First-principles data

Task: estimate the DFT (PBE) result for ThUAl<sub>6</sub> (space group P-6m2, #187).
Answer: unit cell volume (Z = 1) 163.3 Å³ and volume per atom 20.41 Å³

Q: What does DFT (r2SCAN) give for PbCd<sub>3</sub>Se<sub>3</sub>Te (space group Pmm2, #25)?
A: The unit cell volume (Z = 1) is 264.4 Å³.

Q: What does DFT (r2SCAN) give for K<sub>3</sub>Na<sub>3</sub>Cd<sub>3</sub>SnPb<sub>2</sub>S<sub>12</sub> (space group C2, #5)?
A: The unit cell volume is 1308 Å³, the number of formula units Z is 2 and the volume per atom is 27.24 Å³.

Task: estimate the r2SCAN+rVV10 result for Mn<sub>2</sub>CrSbS<sub>6</sub> (space group C2/c, #15).
Answer: unit cell volume 1642 Å³ and number of formula units Z 8

Q: What does PET-OMAD-S (machine-learned potential) give for Zn<sub>3</sub>CdP<sub>8</sub> (space group C222, #21)?
A: The unit cell volume is 453.6 Å³, the number of formula units Z is 2 and the volume per atom is 18.90 Å³.

Task: estimate the DFT (PBEsol) result for BaInSn4 (space group Immm).
Answer: unit cell volume 353.4 Å³ and number of atoms in the cell 12

Q: What does DFT (r2SCAN) give for Rb<sub>2</sub>MgHgF<sub>6</sub> (space group Fm-3m, #225)?
A: The unit cell volume is 627.9 Å³ and the number of formula units Z is 4.

Q: What does DFT (PBEsol) give for UPt<sub>2</sub>Sn (space group P6<sub>3</sub>/mmc, #194)?
A: The unit cell volume is 168.7 Å³ and the number of atoms in the cell is 8.

Task: estimate the PET-MAD-S 1.6 (machine-learned potential) result for Ga3N2As (space group P3m1).
Answer: unit cell volume (12 atoms) 175.0 Å³ and volume per atom 14.58 Å³

Task: estimate the optB88-vdW result for LuZr3In2 (space group P-3m1).
Answer: unit cell volume 139.4 Å³, number of formula units Z 1 and volume per atom 23.24 Å³

Q: What does revTPSS give for L12 ScPt<sub>3</sub>?
A: The unit cell volume is 61.84 Å³ and the number of atoms in the cell is 4.

Q: What does DFT (PBEsol) give for PtCo<sub>2</sub>Ru<sub>2</sub>Al<sub>5</sub> (space group C2/m, #12)?
A: The unit cell volume (Z = 2) is 280.8 Å³.

Task: estimate the DFT (PBEsol) result for Na7LiO4 (space group Imm2).
Answer: unit cell volume 371.0 Å³ and number of formula units Z 2

Q: What does r2SCAN+rVV10 give for Mg<sub>3</sub>As<sub>2</sub>Cl<sub>12</sub> (space group Cm, #8)?
A: The unit cell volume is 919.0 Å³ and the number of formula units Z is 2.

Q: What does DFT (PBEsol) give for Ca<sub>4</sub>CuAg<sub>3</sub>Co<sub>2</sub>O<sub>4</sub>S<sub>4</sub> (space group C222, #21)?
A: The unit cell volume is 531.3 Å³ and the number of atoms in the cell is 36.

Q: What does DFT (PBEsol) give for ZrAu2Al (space group P63/mmc)?
A: The unit cell volume (8 atoms) is 145.1 Å³.

Q: What does DFT (r2SCAN) give for CaYSi2 (space group Pmn21)?
A: The unit cell volume (Z = 2) is 180.6 Å³ and the volume per atom is 22.57 Å³.

Task: estimate the DFT (LDA) result for InVO4 (space group Cmcm).
Answer: unit cell volume 311.5 Å³, number of atoms in the cell 24 and volume per atom 12.98 Å³

Q: What does DFT (r2SCAN) give for InGaAsP (space group R3m)?
A: The unit cell volume (hexagonal axes) is 589.6 Å³ and the number of formula units Z is 6.

Q: What does MACE-MPA-0 (machine-learned potential) give for Li3VS3Se (space group R3m)?
A: The unit cell volume (hexagonal axes, Z = 3) is 681.4 Å³ and the volume per atom is 28.39 Å³.

Task: estimate the rev-vdW-DF2 result for Re<sub>4</sub>S<sub>2</sub>SeTe<sub>5</sub> (space group Pm, #6).
Answer: unit cell volume (12 atoms) 269.9 Å³

Task: estimate the r2SCAN+rVV10 result for Cs<sub>2</sub>KIrCl<sub>6</sub> (space group Fm-3m, #225).
Answer: unit cell volume 1168 Å³ and number of formula units Z 4

Q: What does BLYP give for rock-salt SrS?
A: The unit cell volume (Z = 4) is 231.8 Å³.

Q: What does vdW-DF-C09 give for ScIr<sub>3</sub>Al<sub>2</sub> (space group P4/mmm, #123)?
A: The unit cell volume (6 atoms) is 86.58 Å³.